Task: estimate the PBEsol result for CaNbIr2Al (No. 119).
Answer: volume of the conventional unit cell (10 atoms) 189.5 Å³

Task: estimate the PBE result for CaZn2P2 (No. 164).
Answer: volume of the conventional unit cell 96.95 Å³ and number of atoms in the cell 5

Task: estimate the r2SCAN result for NH4Lu2Be2F11 (No. 173).
Answer: volume of the conventional unit cell 458.0 Å³, number of formula units Z 2 and volume per atom 11.45 Å³

Task: estimate the r2SCAN+rVV10 result for LiTl2CuSiTe4 (No. 21).
Answer: volume of the conventional unit cell (Z = 2) 504.5 Å³

Q: What does PET-OMAD-S (machine-learned potential) give for Ta3TiV6W2 (No. 160)?
A: The volume of the conventional unit cell (hexagonal axes) is 545.0 Å³, the number of atoms in the cell is 36 and the volume per atom is 15.14 Å³.

Q: What does PBEsol give for TiWC (I-4m2)?
A: The volume of the conventional unit cell is 151.6 Å³ and the number of formula units Z is 4.

Task: estimate the r2SCAN result for Ca3ZnAl4O10 (Pca21).
Answer: volume of the conventional unit cell 917.3 Å³ and number of atoms in the cell 72

Q: What does PBEsol give for Co3Cu3Sn2 (No. 47)?
A: The volume of the conventional unit cell (Z = 1) is 102.9 Å³.

Task: estimate the HSE06 result for Cd3HgSe2STe (No. 8).
Answer: volume of the conventional unit cell 474.5 Å³, number of formula units Z 2 and volume per atom 29.66 Å³

Task: estimate the HSE06 result for Cd3Sn (No. 221).
Answer: volume of the conventional unit cell 95.29 Å³ and number of atoms in the cell 4

Task: estimate the r2SCAN result for La4CuZnRh2O12 (P-1).
Answer: volume of the conventional unit cell 247.0 Å³ and number of formula units Z 1

Task: estimate the PBEsol result for TiAuAl (P-6m2).
Answer: volume of the conventional unit cell 48.62 Å³ and number of formula units Z 1